Simulation summary

crystal, symmetry, theory, remark, paramagnet's resistivity at 600 K by DMFT [μΩ cm]
MnFeSi₂, "P2₁, #4", "r2SCAN+DMFT at 600 K with a fixed double counting, paramagnetic, with an assumed rate for phonons", with mostly assumed scattering, 202